Calculated properties

When ScNbO4 (P-4m2) is calculated with rev-vdW-DF2, the unit cell volume is 64.50 Å³ and the number of atoms in the cell is 6.
We ran r2SCAN on Ga2 In1 N2 Sb1 (Imm2) and found that its unit-cell volume is 230.6 Å³, its number of formula units Z is 2 and its volume per atom is 19.22 Å³.
When As3 Cr3 Rb2 (Amm2) is calculated with r2SCAN, the unit cell volume is 820.5 Å³, the number of atoms in the cell is 32 and the volume per atom is 25.64 Å³.
We ran r2SCAN on bixbyite indium oxide and found that its unit cell volume (80 atoms) is 1048 Å³.